First-principles data

monoclinic C₃H₄I₂O₂ (P2₁/c, monoclinic) was studied in r²SCAN+D3(BJ)-ATM, where its volume of the conventional unit cell equals 722.6 Å³, its number of formula units Z equals 4 and its volume per atom equals 16.42 Å³.